Computed values

Compound & Space group & Functional & Incompressibility [GPa] & expt. \\
\hline
LaIr₂B₂C & I4/mmm & r²SCAN & 227 & - \\
LaRhS3 & Pnma & r2SCAN+rVV10 & 104 & - \\
Zr₄NiGe & I422 & r²SCAN & 122 & - \\
Mg2Si & Fm-3m & optB88-vdW & 54 & bulk modulus = 55 GPa (Voigt average from measured stiffnesses) \\
YbCuBi & P63/mmc & r²SCAN & 54 & - \\
Co₄Pd₃Ni₃ & P3m1 & SevenNet-l3i5 (machine-learned potential) & 195 & - \\
Mg₂Ni₃Sn₂ & R3m & r²SCAN & 106 & - \\
ZrNiSi & C2/m & GGA-PBEsol & 174 & - \\
SrAl₂Ge₂ & P-3m1 & r²SCAN & 61 & - \\
SrMgZnF₆ & P-31c & r²SCAN & 74 & - \\
La₂Ni₃MnGe₄ & P-4m2 & PET-OMat-S (machine-learned potential) & 96 & - \\
ordered ZnSe₀.₅S₀.₅ & P-4m2 & r2SCAN+rVV10 & 74 & - \\
ScVCo2Sb2 & Pmn21 & r²SCAN & 138 & - \\
Sc₄GeTe₂Se & P2/m & r²SCAN & 74 & - \\
YRuGe₂ & P2₁/m & r²SCAN & 118 & - \\
Fe₇Ga₃ & C2/m & MACE-MPA-0 (machine-learned potential) & 142 & - \\
Sc2HfVO6 & R3 & r2SCAN+U & 182 & - \\
YCo₂Sb₂ & I4/mmm & DFT-LDA & 122 & - \\
GaGe₂Sb & I-42d & r²SCAN & 58 & - \\
RbU(BO3)2 & R-3 & r2SCAN+U & 43 & - \\
Ba₂Ge & Fm-3m & GGA-PBEsol & 23 & - \\
LiIn₅P₄Te₂ & R3m & r²SCAN & 38 & - \\
MgGeAsP & I2₁2₁2₁ & GGA-PBEsol & 62 & - \\
Pt4Co4Al & I4/mmm & GGA-PBEsol & 223 & - \\
Na₄ReN₃ & Cc & r²SCAN & 45 & - \\
SrAl₃Ge & I4mm & r²SCAN & 57 & - \\
V3Al2O & P4132 & GGA-PBEsol & 194 & - \\
GaBO3 & Pnma & r²SCAN & 203 & - \\
TiTeS & R-3m & r2SCAN+rVV10 & 32 & - \\
La4Re6O19 & I23 & r²SCAN & 134 & - \\
PdNiCuSb & Pmmm & SevenNet-0 (machine-learned potential) & 134 & - \\
Sr₂CaSe₃ & P-3m1 & GGA-PBEsol & 48 & - \\